| formula | symmetry | method | result |
|---|---|---|---|
| SeS2 | P1 | r2SCAN+rVV10 shifted to the HSE06 gap | index of refraction at 589 nm along a principal axis tilted 18° from a 2.58; n(589 nm) at 45° from the b axis 2.85; index of refraction at 589 nm for light polarized 16° from the c-axis 3.49 |
| ThS2Br2 | C2/m | r2SCAN+rVV10 shifted to the HSE06 gap | index of refraction at 589 nm for light polarized 51° from the c-axis 2.07; real part of the refractive index for E ∥ b at 589 nm 2.17; index of refraction at 589 nm along a principal axis tilted 30° from a 2.22 |
| FrPbI2Br | P4/mmm | r2SCAN shifted to the HSE06 gap+SOC | ordinary refractive index at 589 nm 2.86; refractive index at 589 nm for light polarized along c 2.50 |
| Pb3VCl8 | No. 21 | r2SCAN+U+rVV10 shifted to the HSE06 gap | index of refraction along a at a wavelength of 589 nm 2.03; real part of the refractive index for E ∥ b at 589 nm 1.98; refractive index at 589 nm for light polarized along c 2.09 |
| C19H15OP | No. 2 | r2SCAN+rVV10 shifted to the HSE06 gap | index of refraction at 589 nm for light polarized 9° from the c-axis 1.80; index of refraction at 589 nm along a principal axis tilted 43° from a 1.96; n(589 nm) at 23° from the b axis 2.01 |
| doubly ordered perovskite NaYNiWO6 | - | r2SCAN+U shifted to the HSE06 gap | refractive index at 589 nm nearly normal to the ab plane 2.13; index of refraction at 589 nm along a principal axis tilted 6° from a 2.17; real part of the refractive index for E ∥ b at 589 nm 2.20 |
| Li2CoFeO4 | C2/c | r2SCAN+U shifted to the HSE06 gap | 589 nm refractive index 2.39 |
| RbSmS2 | R-3m | r2SCAN+rVV10 shifted to the HSE06 gap | ordinary refractive index at 589 nm 2.30; refractive index at 589 nm for light polarized along c 2.17 |